Computed values

formula; space group; method; result
LiFeO3; R3c; r²SCAN+U; "cell volume (hexagonal axes) 263.4 Å³; number of atoms in the cell 30"
RuCoPdSi6; P3m1, no. 156; PET-OMat-S (machine-learned potential); "cell volume (9 atoms) 132.4 Å³; volume per atom 14.71 Å³"
BaCaAg2Sn2; Imm2, no. 44; MACE-MPA-0 (machine-learned potential); "cell volume 338.3 Å³; number of formula units Z 2; volume per atom 28.19 Å³"
Si2S3; P-31m, no. 162; r²SCAN+rVV10; "cell volume 228.5 Å³; number of formula units Z 2"
Cu3In; Pm-3m, no. 221; SG4; cell volume (Z = 1) 54.70 Å³
CdAs2O6; P-31m; DFT-LDA; cell volume (Z = 1) 98.26 Å³
La2RhPd; Amm2, no. 38; r²SCAN; "cell volume 196.2 Å³; number of formula units Z 2; volume per atom 24.52 Å³"
GaRuO4; P2_1/c, no. 14; r²SCAN; cell volume (12 atoms) 124.0 Å³
Ba3LaInO6; R-3c, no. 167; r²SCAN; "cell volume (hexagonal axes) 1173 Å³; number of atoms in the cell 66; volume per atom 17.77 Å³"
NaMgCl3; R-3, no. 148; r²SCAN; "cell volume (hexagonal axes) 682.8 Å³; number of formula units Z 6"
Cs2AuSn; P-4m2; r²SCAN; "cell volume 722.7 Å³; number of formula units Z 4; volume per atom 45.17 Å³"
FeNiB; Ima2, no. 46; MACE-MPA-0 (machine-learned potential); "cell volume 107.1 Å³; number of atoms in the cell 12"